Simulation summary

Crystal, Space group, System, Functional, Result
Cs2Tl2NiPdSe4, Pmn21, 2 + 2 superlattice, MACE-MPA-0+D3(BJ) (machine-learned potential), volume 29.1 Å³/atom
Li2PdBr5, Cmcm, -, HSE06, computed band gap 0.00 eV